First-principles data

According to MACE-MPA-0 (machine-learned potential), CuNb (space group P6₃/mmc) has a volume of 16.8 Å³/atom.
According to r2SCAN+D3(BJ), the (110) zinc-blende BP surface (9.6 Å thick layer) (remark: doubtful: it includes the strain energy of another functional's geometry) has a surface energy of 2.37 J/m2.
At the r2SCAN level, Ca₂LuO₆Os (space group P2₁/c) shows a density of 7.17 g/cm³, an energy above competing phases of -10 meV/atom and a cohesive energy of 6.13 eV/atom.
At the r2SCAN level, HgK₂O₇P₂ (space group C2/c) shows a volume of 14.2 Å³/atom.